compound & symmetry & method & result \\
\hline
NaHS (sodium hydrosulfide) & P21/m, no. 11 & r2SCAN & unit cell volume 101.9 Å³; number of formula units Z 2 \\
Mg2Ag2PdSn & Cm, no. 8 & PBEsol & unit cell volume (12 atoms) 210.8 Å³; volume per atom 17.57 Å³ \\
Li5BiS4 & R-3m & r2SCAN+rVV10 & unit cell volume (hexagonal axes, 60 atoms) 1082 Å³ \\
Hf2ZnCd & P4/mmm & r2SCAN & unit cell volume 76.93 Å³; number of formula units Z 1 \\
CuMgMn3O8 & C2/m, no. 12 & r2SCAN+U & unit cell volume 285.5 Å³; number of formula units Z 2; volume per atom 10.98 Å³ \\
Au5GaP & P4/mmm, no. 123 & SCAN+rVV10 & unit cell volume 120.1 Å³; number of atoms in the cell 7 \\
Sc2S & P4/nmm, no. 129 & r2SCAN & unit cell volume (Z = 2) 123.7 Å³ \\
InAlN2 & R3m, no. 160 & PBEsol & unit cell volume (hexagonal axes) 154.2 Å³; number of formula units Z 3; volume per atom 12.85 Å³ \\
Cu6AuO8 & Immm & r2SCAN & unit cell volume (Z = 2) 345.6 Å³ \\
Co2Si3 & P-3m1, no. 164 & OFR2 & unit cell volume (Z = 1) 57.83 Å³ \\
MoW3Cr2Pd2N2 & Fmmm, no. 69 & PBEsol & unit cell volume (40 atoms) 505.4 Å³ \\
Mg3Hg2ZnS6 & P3m1, no. 156 & r2SCAN+SOC & unit cell volume 278.1 Å³; number of atoms in the cell 12; volume per atom 23.17 Å³ \\